DFT results

Ag2ZnZr2F14 in C2/m
functional: HSE06
computed band gap: 2.96 eV

Fe2Zn in Immm
functional: r2SCAN
computed band gap: 0.00 eV

ZrRh15Ni8O32 in P1, No. 1
functional: r²SCAN+U
shear elastic modulus: 44 GPa
E-modulus: 122 GPa

MgBa3Ge2O8 in P-3, No. 147
functional: r2SCAN
elastic constant C11: 171 GPa
elastic constant C12: 62.7 GPa
elastic constant C13: 37.8 GPa
elastic constant C33: 203 GPa
elastic constant C44: 38.9 GPa
elastic constant C14: 0.9 GPa

4H-aluminum nitride
functional: Boltzmann equation in r²SCAN+rVV10
fraction of the phonon thermal conductivity carried by interband tunneling at room temperature (r2SCAN BTE): 0.12 %
κ_L,max/κ_L,min at room temperature (r2SCAN, BTE): 1.24
lowest directional κ_L at room temperature (r2SCAN, phonon BTE): 212.83 W m⁻¹ K⁻¹
r2SCAN BTE mode-averaged phonon linewidth normalized by frequency at room temperature: 0.18 %
Tr(κ_L)/3 at room temperature from DFT (r2SCAN) and the Boltzmann transport equation: 246.51 W m⁻¹ K⁻¹
r²SCAN+rVV10 κ_l,avg at room temperature and grain size d = 20 nm: 31.7 W m⁻¹ K⁻¹
experimental value: AlN (wurtzite, P63mc): thermal conductivity = 180 W/(m K) (ceramic)

AuAgRb2Br6 in I4/mmm, No. 139
functional: HSE06
computed band gap: 0.70 eV

Al2Ga3P4N in R3m, No. 160
functional: PBEsol
modulus of rigidity (Hill average): 46.15 GPa
E_VRH: 118.6 GPa
C11: 152.5 GPa
C12: 63.95 GPa
C13: 50.93 GPa
C33: 194.3 GPa

Ba3ScCO3F7 in Cmcm, No. 63, fluorine-site vacancy (V_F), Wyckoff site 16h, x = 0.12, y = 0.24, z = 0.5
functional: r²SCAN with HSE06 band edges
transition level ε(0/+) measured from the VBM: 5.77 eV
transition level ε(0/+) measured down from the CBM: 1.38 eV
transition level ε(-/0) measured from the VBM: 6.52 eV
transition level ε(-/0) measured down from the CBM: 0.63 eV